DFT results

Task: estimate the r²SCAN+rVV10 result for BPS4 (I222).
Answer: unit-cell volume (Z = 2) 260.4 Å³ and volume per atom 21.70 Å³

Q: What does r²SCAN0 give for KZn4(BO3)3 (P2/c)?
A: The unit-cell volume is 426.7 Å³ and the number of formula units Z is 2.